Calculated properties

CaZr2ON2 (space group I4/mmm) by r2SCAN → unit-cell volume 150.2 Å³, number of formula units Z 2
In2GaP3 (space group P3m1) by PBE → cell volume V 147.6 Å³, number of formula units Z 1